First-principles data

| Crystal | Space group | Case | Method | Remark | Result |
|---|---|---|---|---|---|
| Bi3O4I | P4/mmm, No. 123 | Pb_{Bi} defect | r2SCAN+rVV10, against HSE06's band edges | - | donor level below the CBM 0.96 eV; dopant acceptor ionization energy E_A − E_V 1.46 eV; ionization energy of the deepest defect level, measured from the nearer band edge 0.96 eV |
| MgHgSi2As4 | I-4, No. 82 | N_{i} defect | r2SCAN, against HSE06's band edges | - | donor level below the CBM 1.14 eV; acceptor ionisation energy (E_A − E_V) 0.69 eV; ionization energy of the deepest defect level, measured from the nearer band edge 0.69 eV |
| rhombohedral perovskite BiAlO3 | - | Ni_{i} defect | r2SCAN, against HSE06's band edges | - | donor level below the CBM 0.04 eV; ionization energy of the deepest defect level, measured from the nearer band edge 1.47 eV |
| CdZnSi2P4 | I-4, No. 82 | N_{i} defect | r2SCAN, against HSE06's band edges | - | donor level below the CBM 1.44 eV; acceptor ionisation energy (E_A − E_V) 1.26 eV; ionization energy of the deepest defect level, measured from the nearer band edge 0.87 eV |
| indium titanate (In2TiO5) | Pnma, No. 62 | La_{Ti} defect | r2SCAN, against HSE06's band edges | - | donor level below the CBM 2.33 eV; acceptor ionisation energy (E_A − E_V) 1.36 eV; ionization energy of the deepest defect level, measured from the nearer band edge 1.36 eV |
| Cd2ZnGaSbTe3 | Pmn2_1, No. 31 | H_{i} defect | r2SCAN+rVV10, against HSE06's band edges | - | donor level below the CBM 0.49 eV; acceptor ionisation energy (E_A − E_V) 0.85 eV; ionization energy of the deepest defect level, measured from the nearer band edge 0.49 eV; E_f(H_i⁺, E_F = E_VBM) 1.00 eV |
| Ca2ZrO4 | Pbam, No. 55 | F_{i} defect | r2SCAN, against HSE06's band edges | - | donor level below the CBM 4.16 eV; acceptor ionisation energy (E_A − E_V) 1.30 eV; ionization energy of the deepest defect level, measured from the nearer band edge 1.30 eV |
| BeZnGe2As4 | I-42m, No. 121 | B_{Be} defect | a hydrogen-like model (on r2SCAN's band mass) | a hydrogen-like estimate | donor level below the CBM 0.01 eV; ionization energy of the deepest defect level, measured from the nearer band edge 0.01 eV |
| Zn5Te4Se | P3m1, No. 156 | P_{Te} defect | r2SCAN+rVV10, against HSE06's band edges | - | donor level below the CBM 1.38 eV; acceptor ionisation energy (E_A − E_V) 0.20 eV; ionization energy of the deepest defect level, measured from the nearer band edge 0.20 eV |
| 2H-carborundum | P6_3mc, No. 186 | Ag_{i} defect | r2SCAN, against HSE06's band edges | - | donor level below the CBM 0.79 eV; acceptor ionisation energy (E_A − E_V) 2.68 eV; ionization energy of the deepest defect level, measured from the nearer band edge 0.79 eV |
| Cd5TeSe4 | P3m1 | interstitial P | r2SCAN+rVV10, against HSE06's band edges | - | donor level below the CBM 0.54 eV; acceptor ionisation energy (E_A − E_V) 0.58 eV; ionization energy of the deepest defect level, measured from the nearer band edge 0.31 eV |
| Bi3SbTe6 | P2_1/m, No. 11 | Ag_{i} defect | a hydrogen-like model (on r2SCAN+rVV10's band mass) | a hydrogen-like estimate | donor level below the CBM 0.00 eV; ionization energy of the deepest defect level, measured from the nearer band edge 0.00 eV |
| pyrochlore scandium digermanate | - | Na_{i} defect | r2SCAN, against HSE06's band edges | - | donor level below the CBM 0.89 eV; ionization energy of the deepest defect level, measured from the nearer band edge 0.89 eV |
| scheelite-type YVO4 | I41/a | Nb on V's site | r2SCAN, against HSE06's band edges | - | donor level below the CBM 3.98 eV; ionization energy of the deepest defect level, measured from the nearer band edge 0.42 eV |